Sc5In2Al (I4/mmm) was studied in r2SCAN, where its shear modulus equals 36.7 GPa, its elastic modulus (E) equals 93.6 GPa, its negative ratio of transverse to axial strain equals 0.28, its density equals 4.49 g/cc, its bulk modulus (K) equals 69.4 GPa and its elastic anisotropy index Aᵁ equals 2.7.